When CaMg2Al2N4 in P4/m is calculated with PBE, the unit cell volume (18 atoms) is 218.5 Å³. When Cu2NiF8 in P21/c is calculated with r2SCAN+U, the unit cell volume is 257.6 Å³, the number of atoms in the cell is 22 and the volume per atom is 11.71 Å³. When H2TeO3 in P1 is calculated with rev-vdW-DF2, the unit cell volume is 131.1 Å³ and the number of formula units Z is 2. When LaPd in P63/mmc is calculated with BEEF-vdW, the unit cell volume is 112.1 Å³ and the number of formula units Z is 2.